{"compound": "AgZrZnSn", "space_group": "Pmmm", "system": "on the lattice of MgZrZnSn", "method": "SOGGA", "density of states N(E) averaged over approximately EF ± 0.2 eV [states/eV per atom]": 0.352, "Fermi-surface average of vF [10⁵ m/s]": 6.297}
{"compound": "Tl₂RhBr₆", "space_group": "No. 225", "method": "r2SCAN+rVV10", "DOS at the Fermi level (SOC included) [per eV per atom]": 0.76}
{"compound": "Be3ZnTe4", "space_group": "P-43m", "method": "GGA-PBEsol", "theoretical electronic band gap [eV]": 1.82}
{"compound": "SrAl₂SnO₆", "space_group": "No. 146", "method": "GGA-PBEsol", "total (electronic + ionic) dielectric constant": 12.8}
{"compound": "RbIrSe₂", "space_group": "No. 166", "method": "HLE17", "electron effective mass [m0]": 0.42}
{"compound": "IrZn", "space_group": "No. 12", "method": "r²SCAN", "average Bader volume of Ir [Å^3]": 17.3, "average Bader volume of Zn [Å^3]": 10.4}
{"compound": "strontium lanthanum gallate (SrLaGaO₄)", "space_group": "No. 63", "method": "r²SCAN", "mean Bader effective charge QB of Sr [e]": 1.58, "mean Bader effective charge QB of La [e]": 2.12, "mean Bader effective charge QB of Ga [e]": 1.98, "mean Bader effective charge QB of O [e]": -1.42}
{"compound": "BaTe₂O₆", "space_group": "No. 63", "system": "at 300 kelvin", "method": "r²SCAN", "phonon thermal conductivity along the a axis [W/(m·K)]": 2.5, "κ_lat (b axis) [W/(m·K)]": 0.67, "lattice thermal conductivity along [001] [W/(m·K)]": 2.2}
{"compound": "BiAlBr₆", "space_group": "No. 148", "method": "SevenNet-0 (machine-learned potential)", "formation energy from the elements [eV/atom]": -0.97}
{"compound": "Na₂Y₂PaS₆", "space_group": "No. 12", "method": "r2SCAN+rVV10 shifted to the HSE06 gap", "refractive index at 589 nm approximately along c*": 2.16, "refractive index at 589 nm in a direction 5° from the a axis": 2.64, "b-axis refractive index at 589 nm": 2.66}
{"compound": "ordered In₀.₄Ga₀.₆As₀.₄Sb₀.₆", "space_group": "No. 44", "method": "GGA-PBEsol", "θD from elastic constants [K]": 241.4}
{"compound": "MgPd2Zn2Ga2", "space_group": "R-3m", "method": "r²SCAN", "energy width ΔE of the hyperbolic window [eV]": 0.10, "⟨ε2^inter⟩ (800–2500 nm)": 20}
{"compound": "A15 V₃Co", "system": "under uniaxial strain of -3% in the [001] direction", "method": "HSE", "cell volume per atom [Å^3/atom]": 11.9}
{"compound": "ZrNbMo₂Cr₄C₄", "space_group": "No. 107", "method": "HSE", "theoretical electronic band gap [eV]": 0.00}
{"compound": "Ag10Si4O13", "space_group": "P-1", "system": "As on Si's site, site 2i at 0.07 0.97 0.25, in equilibrium with the phases into which the crystal would decompose", "method": "r2SCAN with HSE06 band edges", "formation energy at the VBM for charge state +1 [eV]": -0.42, "formation energy at the VBM for charge state 0 [eV]": 1.16, "formation energy at the VBM for charge state -1 [eV]": 3.03}
{"compound": "Y₆PdAl₂", "space_group": "No. 136", "method": "r²SCAN", "real dielectric function ε1(633 nm)": -4.1, "absorptive part ε2 of the complex permittivity for 633 nm light": 18}